Simulation summary

According to r²SCAN, Y4ScAg (P4/mmm) has a computed band-gap energy of 0.00 eV.

At the r²SCAN level, CdMoN2 (P63/mmc) shows a frequency of the lowest Γ-point optical mode (negative values denote imaginary frequencies) of 55.17 cm⁻¹.

According to r2SCAN+rVV10, P4/mmm TiAlN2(001) [rock salt (100)] on R3m GeTe(11-20) has a minimum distance across the interface d_min of 2.65 Å and an interface dipole Δ of -2.60 eV.

According to r2SCANh, pyrite-type MnSe2 has a computed min. direct gap of 1.86 eV.